rutile vanadium dioxide (P42/mnm, #136), pressurized to 5 GPa / SevenNet-l3i5 (machine-learned potential) / frequency of the lowest Γ-point optical mode (negative values denote imaginary frequencies): 100.7 cm^-1